Calculated properties

Y2Ba2O5 (C2/m, monoclinic), interstitial Be
functional: r2SCAN
remark: may include the filling of a band
binding energy for single-Be insertion: -1.99 eV